Computed values

We ran DFT-r2SCAN on orthorhombic InCu$_{5}$ [Cmmm] and found that its energy above hull is 41 meV/atom, its cohesive energy is 3.62 eV/atom, its states at Fermi level is 0.30 per eV per atom, its unenhanced Sommerfeld coefficient is 4.32 mJ/(mol K²) and its density is 9.18 g/cm³.